r²SCAN gives AgAsF6 (Fm-3m) a unit-cell volume (Z = 4) of 580.5 Å³.